Calculated properties

Within DFT-r2SCAN, cubic Co1 Fe1 Mn1 V1 [F4̄3m] is found to have an average net Bader charge per V atom of 0.75 e, an average net Bader charge per Mn atom of 0.03 e, an average net Bader charge per Fe atom of -0.20 e and an average net Bader charge per Co atom of -0.57 e.
monoclinic Sb5 Sc1 Se3 Te6 [Cm] was studied in HSE06+D3, where its average spacing between adjacent layers equals 10.13 angstrom.